compound	space group	theory	density of states at the Fermi energy [per eV per atom]
ScTi2W	P4/mmm, No. 123	r2SCAN	0.89
La2Mn3RhP4	P-4m2, No. 115	r2SCAN	0.48